Computed values

We ran HSE06 on lanthanum arsenate (LaAsO4) [I41/amd] (under biaxial strain of -3% in the (001) plane, other dimensions fixed) (remark: doubtful: two programs disagree under PBEsol) and found that its E_strained − E_unstrained is 23.11 meV atom⁻¹.
When SiO2 [C2] (-0.8% biaxial strain in the (010) plane) is calculated with SevenNet-0+D3(BJ) (machine-learned potential), the E_strained − E_unstrained is 0.451 meV atom⁻¹ and the mean biaxial stress (tension positive) is -0.585 GPa.
When Ni5Cu2Au2 [Immm] (+1% equibiaxial strain in (001)) is calculated with EAM (force field), the E_strained − E_unstrained is 1.533 meV atom⁻¹ and the mean biaxial stress (tension positive) is 1.958 GPa.
We ran PET-MAD-S 1.6 (machine-learned potential) on BaAg2Br8 [I422] (+2% uniaxial strain along [110]) (remark: doubtful: it relaxed to a cell whose proportions differ from the given one's by over 8%) and found that its E_strained − E_unstrained is 0.736 meV atom⁻¹ and its uniaxial stress σ (positive in tension) is 0.354 GPa.
We ran HSE06 on Cu3AsTe2Se2 [C2] (+3% uniaxial strain along [001]) and found that its E_strained − E_unstrained is 3.004 meV atom⁻¹ and its uniaxial stress σ (positive in tension) is 1.342 GPa.
We ran PBEsol on Ba2HfSe4 [I4/mmm] (+0.5% equibiaxial strain in (001)) and found that its E_strained − E_unstrained is 0.436 meV atom⁻¹ and its mean biaxial stress (tension positive) is 0.585 GPa.
When AgMg2GaO4 [I-42m] ([001], [100] shear strain component = +1.12%) is calculated with r2SCAN, the E_strained − E_unstrained is 0.267 meV atom⁻¹ and the σ_shear is 0.605 GPa.
We ran PET-OMat-S (machine-learned potential) on triiron boride (Fe3B) [I-42m] (-3.6% equibiaxial strain in (100)) and found that its E_strained − E_unstrained is 21.50 meV atom⁻¹ and its mean biaxial stress (tension positive) is -10.51 GPa.
When Ta3NbO10 [Cm] (+1.6% biaxial strain in the (001) plane) is calculated with PBEsol, the E_strained − E_unstrained is 10.57 meV atom⁻¹ and the mean biaxial stress (tension positive) is 7.729 GPa.
We ran PBEsol on ZnHgSSe [P3m1] (-1.5% equibiaxial strain in (10-10)) and found that its E_strained − E_unstrained is 3.547 meV atom⁻¹ and its mean biaxial stress (tension positive) is -1.435 GPa.
When GaIn4As2Sb3 [I-4m2] (+1% [100] uniaxial strain) is calculated with r2SCAN, the E_strained − E_unstrained is 0.604 meV atom⁻¹ and the uniaxial stress σ (positive in tension) is 0.646 GPa.
We ran r2SCAN on cubic calcium metasilicate perovskite (+3% equibiaxial strain in (110)) and found that its E_strained − E_unstrained is 27.21 meV atom⁻¹ and its mean biaxial stress (tension positive) is 15.12 GPa.
We ran SevenNet-l3i5+D3(BJ) (machine-learned potential) on 1T-platinum disulfide [P-3m1] (under biaxial strain of +3% in the (10-10) plane, other dimensions fixed) and found that its E_strained − E_unstrained is 14.54 meV atom⁻¹ and its mean biaxial stress (tension positive) is 3.940 GPa.
When Li2MgZnN2 [R3m] ([11-20], [1-100] shear strain component = +4.5%) is calculated with r2SCAN+D4, the E_strained − E_unstrained is 5.788 meV atom⁻¹ and the σ_shear is 4.210 GPa.
When zirconium disulfide (ZrS2) [P63mc] (+1% [11-20] uniaxial strain) is calculated with rVV10, the E_strained − E_unstrained is 0.865 meV atom⁻¹ and the uniaxial stress σ (positive in tension) is 1.177 GPa.
We ran r2SCAN+rVV10 on hexagonal perovskite barium nickelate (+1.5% equibiaxial strain in (10-10)) and found that its E_strained − E_unstrained is 4.211 meV atom⁻¹ and its mean biaxial stress (tension positive) is 3.372 GPa.
When rock-salt MgSe [Fm-3m] (-2.25% uniaxial strain along [111]) is calculated with LDA, the E_strained − E_unstrained is 3.692 meV atom⁻¹ and the uniaxial stress σ (positive in tension) is -2.532 GPa.
We ran SevenNet-l3i5 (machine-learned potential) on strontium metatantalate (SrTa2O6) [C2/m] (+1.5% equibiaxial strain in (100)) and found that its E_strained − E_unstrained is 3.660 meV atom⁻¹ and its mean biaxial stress (tension positive) is 2.545 GPa.
We ran EAM (force field) on Ag5Al4 [Immm] (+2.4% biaxial strain in the (010) plane, other dimensions held) and found that its E_strained − E_unstrained is 11.91 meV atom⁻¹ and its mean biaxial stress (tension positive) is 4.188 GPa.
When rhombohedral potassium niobate (-1% equibiaxial strain in (0001)) is calculated with r2SCAN, the E_strained − E_unstrained is 2.432 meV atom⁻¹ and the mean biaxial stress (tension positive) is -3.057 GPa.
We ran PET-OMAD-S (machine-learned potential) on Y3Rh2Ag [P4/mmm] (-0.75% equibiaxial strain in (001)) and found that its E_strained − E_unstrained is 0.903 meV atom⁻¹ and its mean biaxial stress (tension positive) is -0.945 GPa.
We ran r2SCAN on Li4RaSb2 [R-3m] (+1% equibiaxial strain in (0001)) and found that its E_strained − E_unstrained is 1.227 meV atom⁻¹ and its mean biaxial stress (tension positive) is 0.750 GPa.
We ran MACE-MPA-0 (machine-learned potential) on Cu6TaVTe8 [P-4m2] (+2% equibiaxial strain in (110)) and found that its E_strained − E_unstrained is 3.950 meV atom⁻¹ and its mean biaxial stress (tension positive) is 1.150 GPa.
When HfZrTiS6 [Cm] (+2.4% uniaxial strain along [010]) is calculated with r2SCAN+D3(BJ), the E_strained − E_unstrained is 5.209 meV atom⁻¹ and the uniaxial stress σ (positive in tension) is 3.193 GPa.
We ran AM05 on Ag2HgSnS3Se [Cm] (-2% uniaxial strain along [010]) and found that its E_strained − E_unstrained is 1.411 meV atom⁻¹ and its uniaxial stress σ (positive in tension) is -0.880 GPa.
When LiAgGa2Te4 [I-4] (+3.6% [110] uniaxial strain) is calculated with PBEsol, the E_strained − E_unstrained is 4.504 meV atom⁻¹ and the uniaxial stress σ (positive in tension) is 1.339 GPa.
When ordered MgSe0.5S0.5 [P-4m2] (-3% axial strain along [100] at fixed cross-section) is calculated with LDA, the E_strained − E_unstrained is 5.984 meV atom⁻¹ and the uniaxial stress σ (positive in tension) is -2.702 GPa.
When Y7Ni2TeSe [Imm2] (+0.5% [001] uniaxial strain) is calculated with PBEsol, the E_strained − E_unstrained is 0.147 meV atom⁻¹ and the uniaxial stress σ (positive in tension) is 0.340 GPa.
When Si3Ge2Sn [I-4m2] (+1.2% [001] uniaxial strain) is calculated with PBEsol, the E_strained − E_unstrained is 0.924 meV atom⁻¹ and the uniaxial stress σ (positive in tension) is 1.123 GPa.
When TiPdAu6 [C2/m] (-1% [100] uniaxial strain) is calculated with EAM (force field), the E_strained − E_unstrained is 0.371 meV atom⁻¹ and the uniaxial stress σ (positive in tension) is -0.671 GPa.
When HfTe [I41md] ([110], [001] shear strain component = +4.5%) is calculated with r2SCAN, the E_strained − E_unstrained is 7.204 meV atom⁻¹ and the σ_shear is 2.311 GPa.
When Ti2W [I4/mmm] (-3% biaxial strain in the (001) plane) is calculated with SevenNet-0 (machine-learned potential), the E_strained − E_unstrained is 16.65 meV atom⁻¹ and the mean biaxial stress (tension positive) is -5.476 GPa.